First-principles data

When PtScZn2 (Fm-3m) is calculated with r2SCAN+SOC, the calculated electronic band gap is 0.00 eV.